Formula; Space group; Method; Remark; Formation energy per atom [eV per atom]; lab value
zinc-blende MgSe; F-43m; HSE06+D3; -; -1.40; MgSe (phase not stated): formation enthalpy = -65.2 kcal/mol (298 K)
orthorhombic WRu₃N₄; Pmm2; optB88-vdW; doubtful: it includes the strain energy of another functional's geometry; 0.19; -